Calculated properties

When CB electrons in NH4Ge3O4(BO4) (space group P-1) is calculated with HSE06 + SOC, the Seebeck coefficient at 900 K (doping 1e+18 per cm³) is -547 μV/K, the Seebeck coefficient at 900 K (doping 1e+19 per cm³) is -350 μV/K and the Seebeck coefficient at 900 K (doping 1e+20 per cm³) is -166 μV/K. When ZrO2(001) (P4_2/nmc) covered by ZnPdF6(01-12) (R-3) is calculated with r2SCAN+rVV10, the work of separation is 1.13 J/m², the shortest distance across is 1.94 Å and the interface dipole is 0.79 eV. We ran rev-vdW-DF2 on Ca2TeSeS2 (space group Pm) (on the lattice of Ba2TeSeS2) and found that its mean distance to the nearest neighbour is 2.512 Å and its mean distance from the Ca site to its 9 nearest neighbours is 3.276 Å. We ran r2SCAN+rVV10 on SrSe(100) (Fm-3m) covered by Nd2O2Se(01-11) (P-3m1) and found that its work of separation is 0.479 J/m², its shortest distance across is 2.60 Å and its interface dipole is 0.302 eV. We ran r2SCAN+U on Na2Co(AsO4)(CO3) (space group P2_1/m) and found that its energy above hull is 4 meV/atom and its density is 3.40 g/cm³. When SrIrTeO6 (space group P-31c) is calculated with r2SCAN, the rms displacement along one axis at 298 K (Sr) is 0.087 Å, the rms displacement along one axis at 298 K (Ir) is 0.065 Å, the rms displacement along one axis at 298 K (Te) is 0.067 Å and the rms displacement along one axis at 298 K (O) is 0.091 Å. We ran r2SCAN on Li5NAt2 (space group Immm) and found that its electron density of states mass is 0.26 m_e, its effective density of conduction states at 300 K is 3.4e+18 per cm³, its distance to the next conduction band is 2.29 eV, its hole mass is 4.5 m_e, its hole density of states mass is 7.6 m_e and its effective density of valence states at 300 K is 5.3e+20 per cm³. We ran r2SCAN on Fe3NiRh6 (space group P21/m) and found that its electrons per atom (filled shells, Fe 3d) is 6.4, its band centre from the Fermi level (filled shells, Fe 3d) is -3.56 eV, its electrons per atom (filled shells, Ni 3d) is 8.7, its band centre from the Fermi level (filled shells, Ni 3d) is -2.08 eV, its electrons per atom (filled shells, Rh 4d) is 8.3 and its band centre from the Fermi level (filled shells, Rh 4d) is -2.91 eV. When Co3O2F4 (space group C2/m) is calculated with r2SCAN+U, the volume is 10.8 Å³/atom. We ran r2SCAN on ordered Ba0.5Ca0.5AuZn (space group P-3m1) and found that its interband ε2 (0.5 eV) is 66, its interband ε2 (0.75 eV) is 30, its interband ε2 (1 eV) is 20, its interband ε2 (1.25 eV) is 22, its interband ε2 (1.5 eV) is 19 and its interband ε2 (2 eV) is 14. When Ba2PdF6(100) (Cmce) covered by VRh3(100) (Pm-3m) is calculated with r2SCAN+rVV10, the shortest distance across is 1.89 Å and the interface dipole is 0.29 eV. When TlBa3I2 (space group Immm) is calculated with r2SCAN+rVV10, the reflectance (450 nm) is 20 %, the reflectance (550 nm) is 29 %, the reflectance (633 nm) is 32 % and the reflectance (650 nm) is 32 %. We ran OFR2 on neutral interstitial Ti (Ti_i) in ZnTiNb2O8 (space group P2) (simulation box of 24 atoms) and found that its net spin moment of the cell is 2.017 μB and its largest spin moment on one atom is 0.723 μB. When In6WO12 (space group R-3) is calculated with CAM-B3LYP, the calculated smallest direct gap is 6.832 eV. When ordered ZnS0.4Se0.6 (space group Imm2) (-2.4% [010] uniaxial strain) is calculated with r2SCAN, the longest distance from S to its first shell of neighbours is 2.355 Å and the mean transverse strain is 0.692 %. We ran r2SCAN+rVV10 on In4Sn3O12(100) (P-1) covered by Ga(111) (Cmce) (remark: this method failed a lab check: work of separation) and found that its work of separation is 1.51 J/m².